L-antimony(III) oxyfluoride, n-type carriers by r2SCAN+SOC → Seebeck coefficient at 300 K (doping 1e+18 per cm³) -544 μV/K, Seebeck coefficient at 300 K (doping 1e+19 per cm³) -347 μV/K, Seebeck coefficient at 300 K (doping 1e+20 per cm³) -164 μV/K, Seebeck coefficient at 300 K (doping 1e+21 per cm³) -50 μV/K
tetragonal BaAgTeF (P4/nmm), n-type carriers by HSE06+SOC → Seebeck coefficient at 300 K (doping 1e+18 per cm³) -340 μV/K, Seebeck coefficient at 300 K (doping 1e+19 per cm³) -157 μV/K, Seebeck coefficient at 300 K (doping 1e+20 per cm³) -49 μV/K
monoclinic IrSb2 (P21/c), holes by HSE06+SOC → Seebeck coefficient at 300 K (doping 1e+18 per cm³) 503 μV/K, Seebeck coefficient at 300 K (doping 1e+19 per cm³) 308 μV/K, Seebeck coefficient at 300 K (doping 1e+20 per cm³) 130 μV/K, Seebeck coefficient at 300 K (doping 1e+21 per cm³) 43 μV/K
cubic LaY3O6 (Ia-3), n-type carriers by HSE06+SOC → Seebeck coefficient at 300 K (doping 1e+18 per cm³) -413 μV/K, Seebeck coefficient at 300 K (doping 1e+19 per cm³) -221 μV/K, Seebeck coefficient at 300 K (doping 1e+20 per cm³) -79 μV/K, Seebeck coefficient at 300 K (doping 1e+21 per cm³) -19 μV/K
orthorhombic YAuO3 (Pbcm), holes by r2SCAN+SOC → Seebeck coefficient at 300 K (doping 1e+18 per cm³) 711 μV/K, Seebeck coefficient at 300 K (doping 1e+19 per cm³) 513 μV/K, Seebeck coefficient at 300 K (doping 1e+20 per cm³) 318 μV/K, Seebeck coefficient at 300 K (doping 1e+21 per cm³) 138 μV/K
orthorhombic Ag3TaTe2Se2 (Cmm2), holes by HSE06+SOC → Seebeck coefficient at 300 K (doping 1e+18 per cm³) 406 μV/K, Seebeck coefficient at 300 K (doping 1e+19 per cm³) 215 μV/K, Seebeck coefficient at 300 K (doping 1e+20 per cm³) 74 μV/K, Seebeck coefficient at 300 K (doping 1e+21 per cm³) 44 μV/K
monoclinic BaMg3TiN4 (Cm), n-type carriers by HSE06+SOC → Seebeck coefficient at 300 K (doping 1e+18 per cm³) -610 μV/K, Seebeck coefficient at 300 K (doping 1e+19 per cm³) -414 μV/K, Seebeck coefficient at 300 K (doping 1e+20 per cm³) -231 μV/K, Seebeck coefficient at 300 K (doping 1e+21 per cm³) -88 μV/K
cubic ordered Ge0.125Si0.875 (P-43m), n-type carriers by r2SCAN+SOC (remark: The undoped crystal's own electrons and holes change the coefficient by 10 μV/K or more up to 10¹⁸ per cm³ at 600 K and up to 10¹⁹ at 900 K, and the second set's often at heavier doping and lower temperature too. Those values, of which some even have their sign reversed, hang on the gap, and on giving electrons and holes the same relaxation time. r2SCAN usually makes a gap too narrow. HSE06 gives these bands a gap of 0.94 eV) → Seebeck coefficient at 300 K (doping 1e+18 per cm³) -362 μV/K, Seebeck coefficient at 300 K (doping 1e+19 per cm³) -186 μV/K, Seebeck coefficient at 300 K (doping 1e+20 per cm³) -101 μV/K, Seebeck coefficient at 300 K (doping 1e+21 per cm³) -44 μV/K
tetragonal HoAgTe2 (P-421m), n-type carriers by r2SCAN+SOC (remark: The undoped crystal's own electrons and holes change the coefficient by 10 μV/K or more up to 10¹⁸ per cm³ at 900 K, and the second set's often at heavier doping and lower temperature too. Those values hang on the gap, and on giving electrons and holes the same relaxation time. r2SCAN usually makes a gap too narrow. In the DFT code and without spin-orbit coupling, HSE06 gives these bands a gap of 1.42 eV) → Seebeck coefficient at 300 K (doping 1e+18 per cm³) -465 μV/K, Seebeck coefficient at 300 K (doping 1e+19 per cm³) -275 μV/K, Seebeck coefficient at 300 K (doping 1e+20 per cm³) -131 μV/K, Seebeck coefficient at 300 K (doping 1e+21 per cm³) -47 μV/K
PbBrCl (Pnma), electrons by HSE06+SOC → Seebeck coefficient at 300 K (doping 1e+18 per cm³) -660 μV/K, Seebeck coefficient at 300 K (doping 1e+19 per cm³) -462 μV/K, Seebeck coefficient at 300 K (doping 1e+20 per cm³) -269 μV/K, Seebeck coefficient at 300 K (doping 1e+21 per cm³) -102 μV/K
tetragonal Zn2SiSe4 (I-42m), n-type carriers by r2SCAN+SOC → Seebeck coefficient at 300 K (doping 1e+18 per cm³) -308 μV/K, Seebeck coefficient at 300 K (doping 1e+19 per cm³) -132 μV/K, Seebeck coefficient at 300 K (doping 1e+20 per cm³) -36 μV/K
monoclinic Hg2CdS3 (Cc), n-type carriers by HSE06+SOC → Seebeck coefficient at 300 K (doping 1e+18 per cm³) -202 μV/K, Seebeck coefficient at 300 K (doping 1e+19 per cm³) -67 μV/K
coesite (silicon dioxide), holes by HSE06+SOC → Seebeck coefficient at 300 K (doping 1e+18 per cm³) 672 μV/K, Seebeck coefficient at 300 K (doping 1e+19 per cm³) 474 μV/K, Seebeck coefficient at 300 K (doping 1e+20 per cm³) 280 μV/K, Seebeck coefficient at 300 K (doping 1e+21 per cm³) 118 μV/K
tetragonal LaOF (P4/nmm), electrons by HSE06+SOC → Seebeck coefficient at 300 K (doping 1e+18 per cm³) -773 μV/K, Seebeck coefficient at 300 K (doping 1e+19 per cm³) -575 μV/K, Seebeck coefficient at 300 K (doping 1e+20 per cm³) -377 μV/K, Seebeck coefficient at 300 K (doping 1e+21 per cm³) -180 μV/K
monoclinic Cd5(BO3)3F (Cm), n-type carriers by r2SCAN+SOC → Seebeck coefficient at 300 K (doping 1e+18 per cm³) -372 μV/K, Seebeck coefficient at 300 K (doping 1e+19 per cm³) -185 μV/K, Seebeck coefficient at 300 K (doping 1e+20 per cm³) -55 μV/K
AgCuHgGeSe4 (I-4), electrons by r2SCAN+SOC (remark: The undoped crystal's own electrons and holes change the coefficient by 10 μV/K or more up to 10¹⁸ per cm³ at 300 K, up to 10¹⁹ at 600 K and up to 10¹⁹ at 900 K, and the second set's often at heavier doping and lower temperature too. Those values hang on the gap, and on giving electrons and holes the same relaxation time. r2SCAN can close a real gap) → Seebeck coefficient at 300 K (doping 1e+18 per cm³) -75 μV/K, Seebeck coefficient at 300 K (doping 1e+19 per cm³) -62 μV/K, Seebeck coefficient at 300 K (doping 1e+20 per cm³) -52 μV/K
cubic magnesium hexafluorogermanate (Fm-3m), holes by r2SCAN+SOC → Seebeck coefficient at 300 K (doping 1e+18 per cm³) 814 μV/K, Seebeck coefficient at 300 K (doping 1e+19 per cm³) 616 μV/K, Seebeck coefficient at 300 K (doping 1e+20 per cm³) 418 μV/K, Seebeck coefficient at 300 K (doping 1e+21 per cm³) 221 μV/K
K2BaCr2O8 (R-3m), holes by HSE06+SOC → Seebeck coefficient at 300 K (doping 1e+18 per cm³) 664 μV/K, Seebeck coefficient at 300 K (doping 1e+19 per cm³) 466 μV/K, Seebeck coefficient at 300 K (doping 1e+20 per cm³) 269 μV/K, Seebeck coefficient at 300 K (doping 1e+21 per cm³) 101 μV/K
CuGa3As2Te2 (P-4m2), holes by r2SCAN+SOC (remark: The undoped crystal's own electrons and holes change the coefficient by 10 μV/K or more up to 10¹⁹ per cm³ at 600 K and up to 10¹⁹ at 900 K, and the second set's often at heavier doping and lower temperature too. Those values, of which some even have their sign reversed, hang on the gap, and on giving electrons and holes the same relaxation time. r2SCAN usually makes a gap too narrow. HSE06 gives these bands a gap of 0.80 eV) → Seebeck coefficient at 300 K (doping 1e+18 per cm³) 359 μV/K, Seebeck coefficient at 300 K (doping 1e+19 per cm³) 206 μV/K, Seebeck coefficient at 300 K (doping 1e+20 per cm³) 111 μV/K, Seebeck coefficient at 300 K (doping 1e+21 per cm³) 57 μV/K
trigonal SrGaGeH (P3m1), holes by HSE06+SOC → Seebeck coefficient at 300 K (doping 1e+18 per cm³) 369 μV/K, Seebeck coefficient at 300 K (doping 1e+19 per cm³) 198 μV/K, Seebeck coefficient at 300 K (doping 1e+20 per cm³) 79 μV/K, Seebeck coefficient at 300 K (doping 1e+21 per cm³) 31 μV/K
monoclinic Zn2(BO3)(OH) (P21), holes by r2SCAN+SOC → Seebeck coefficient at 300 K (doping 1e+18 per cm³) 738 μV/K, Seebeck coefficient at 300 K (doping 1e+19 per cm³) 539 μV/K, Seebeck coefficient at 300 K (doping 1e+20 per cm³) 341 μV/K, Seebeck coefficient at 300 K (doping 1e+21 per cm³) 146 μV/K
Ca3GeO (Pnma), electrons by HSE06+SOC → Seebeck coefficient at 300 K (doping 1e+18 per cm³) -369 μV/K, Seebeck coefficient at 300 K (doping 1e+19 per cm³) -184 μV/K, Seebeck coefficient at 300 K (doping 1e+20 per cm³) -61 μV/K
monoclinic lanthanum disilicate (C2/m), holes by HSE06+SOC → Seebeck coefficient at 300 K (doping 1e+18 per cm³) 662 μV/K, Seebeck coefficient at 300 K (doping 1e+19 per cm³) 464 μV/K, Seebeck coefficient at 300 K (doping 1e+20 per cm³) 272 μV/K, Seebeck coefficient at 300 K (doping 1e+21 per cm³) 115 μV/K
γ-germanium monoselenide, holes by r2SCAN+SOC (remark: The undoped crystal's own electrons and holes change the coefficient by 10 μV/K or more up to 10¹⁹ per cm³ at 300 K, up to 10²⁰ at 600 K and up to 10²⁰ at 900 K, and the second set's often at heavier doping and lower temperature too. Those values, of which some even have their sign reversed, hang on the gap, and on giving electrons and holes the same relaxation time. r2SCAN usually makes a gap too narrow. HSE06 gives these bands a gap of 0.21 eV) → Seebeck coefficient at 300 K (doping 1e+18 per cm³) -93 μV/K, Seebeck coefficient at 300 K (doping 1e+19 per cm³) 123 μV/K, Seebeck coefficient at 300 K (doping 1e+20 per cm³) 80 μV/K